Calculated properties

HfMgO3 [R-3, no. 148] (element: O) was studied in harmonic phonons in HSE06 (as a correction to r2SCAN's), where its upper-to-lower edge frequency ratio of the lowest phonon band gap (HSE06, 1 if no gap) equals 1, its HSE06 zero-point energy equals 67.7 meV atom⁻¹, its vibrational entropy at 298 K (HSE06) equals 90.0 J/(mol K), its isochoric phonon heat capacity at 298 K (harmonic, HSE06 hybrid functional) equals 95.0 J/(mol K), its average O phonon frequency (HSE06) equals 451 cm⁻¹ and its ⟨F⟩_O (HSE06) equals 213 N/m.
CuCs2Br4 [Pnma, no. 62] was studied in r2SCAN+rVV10, where its S_vib at 50 K equals 102.2 J/(mol K), its S_vib at 100 K equals 193.9 J/(mol K), its S_vib at 200 K equals 304.5 J/(mol K), its S_vib at 298 K equals 372.4 J/(mol K), its S_vib at 600 K equals 492.8 J/(mol K) and its S_vib at 1000 K equals 581.7 J/(mol K).
Ni4ZrHfB4 [Cmmm, no. 65] was studied in PBEsol+DMFT, where its electronic specific heat coefficient C_el/T equals 15.17 mJ/(mol K²).
Within r²SCAN, V3Ta2Si [R-3m, no. 166] is found to have an E_hull of 43 meV atom⁻¹, a cohesive energy of 6.13 eV per atom, an electronic DOS g(E_F) of 0.85 per eV per atom, a Sommerfeld constant without mass enhancement of 12.00 mJ/(mol K²), a ρ of 10.28 g/cm3 and a formation energy per atom including spin-orbit coupling of -0.369 eV per atom.
Within PBEsol+DMFT, Rh2Mg2Ge [C2/m, no. 12] is found to have an electronic specific heat coefficient C_el/T of 5.280 mJ/(mol K²).
PtCu4O5 [P2/m, no. 10] was studied in r2SCAN+U, where its E_hull equals 19 meV atom⁻¹, its electronic DOS g(E_F) equals 0.30 per eV per atom, its Sommerfeld constant without mass enhancement equals 7.1 mJ/(mol K²), its ρ equals 7.81 g/cm3 and its formation energy per atom including spin-orbit coupling equals -0.765 eV per atom.
Within GGA-PBEsol, Ba2NF [R-3m, no. 166] is found to have a lowest q = 0 optical phonon frequency ν_opt (minus sign if imaginary) of 41.87 cm⁻¹, a mean coefficient of linear thermal expansion at T = 300 K of 21.02 ppm/K, a linear thermal expansion coefficient perpendicular to the c axis at 300 K of 16.16 ppm/K, a CTE ∥ c at 300 K of 30.75 ppm/K, a Grüneisen parameter at 300 K of 1.896 and a constant-pressure heat capacity (Cp) at 300 K of 98.32 J/(mol K).
Sc2Si [Pnma, no. 62] was studied in r²SCAN, where its E_hull equals 58 meV atom⁻¹, its cohesive energy equals 4.90 eV per atom, its electronic DOS g(E_F) equals 0.45 per eV per atom, its Sommerfeld constant without mass enhancement equals 3.21 mJ/(mol K²) and its ρ equals 3.19 g/cm3.
Within PBEsol+DMFT, TaW2MoP4 [P3m1] is found to have an electronic specific heat coefficient C_el/T of 8.688 mJ/(mol K²).
AlTaMg2B8 [P6/mmm, no. 191] was studied in r²SCAN, where its E_hull equals 15 meV atom⁻¹, its cohesive energy equals 5.72 eV per atom, its electronic DOS g(E_F) equals 0.16 per eV per atom, its Sommerfeld constant without mass enhancement equals 4.7 mJ/(mol K²), its ρ equals 5.20 g/cm3 and its formation energy per atom including spin-orbit coupling equals -0.347 eV per atom.
TiRuPtAl [P4mm] was studied in PET-OMAD-S (machine-learned potential), where its lowest q = 0 optical phonon frequency ν_opt (minus sign if imaginary) equals 124.6 cm⁻¹, its mean coefficient of linear thermal expansion at T = 300 K equals 9.105 ppm/K, its linear thermal expansion coefficient perpendicular to the c axis at 300 K equals 7.671 ppm/K, its CTE ∥ c at 300 K equals 11.97 ppm/K, its Grüneisen parameter at 300 K equals 2.066 and its constant-pressure heat capacity (Cp) at 300 K equals 93.12 J/(mol K).
PtCa2Si2 [C2/m, no. 12] was studied in r²SCAN, where its E_hull equals 33 meV atom⁻¹, its cohesive energy equals 4.69 eV per atom, its electronic DOS g(E_F) equals 0.34 per eV per atom, its Sommerfeld constant without mass enhancement equals 4.00 mJ/(mol K²), its ρ equals 5.32 g/cm3 and its formation energy per atom including spin-orbit coupling equals -0.845 eV per atom.
La2RhBi4 [P-4m2] was studied in r2SCAN+rVV10, where its E_hull equals 80 meV atom⁻¹, its cohesive energy equals 4.26 eV per atom, its electronic DOS g(E_F) equals 0.82 per eV per atom, its Sommerfeld constant without mass enhancement equals 13.58 mJ/(mol K²), its ρ equals 9.59 g/cm3 and its formation energy per atom including spin-orbit coupling equals -0.765 eV per atom.
Within r²SCAN, Pt8Rh2Zr [C2/m, no. 12] is found to have an E_hull of 42 meV atom⁻¹, a cohesive energy of 6.04 eV per atom, an electronic DOS g(E_F) of 1.03 per eV per atom, a Sommerfeld constant without mass enhancement of 26.7 mJ/(mol K²), a ρ of 18.16 g/cm3 and a formation energy per atom including spin-orbit coupling of -0.388 eV per atom.
GaFeY [P4/nmm, no. 129] was studied in PBEsol+DMFT, where its electronic specific heat coefficient C_el/T equals 6.936 mJ/(mol K²).
Within r²SCAN, Zn3Ni6V [P21/m, no. 11] is found to have an E_hull of 37 meV atom⁻¹, a cohesive energy of 3.90 eV per atom, an electronic DOS g(E_F) of 0.56 per eV per atom, a Sommerfeld constant without mass enhancement of 13.3 mJ/(mol K²) and a ρ of 8.77 g/cm3.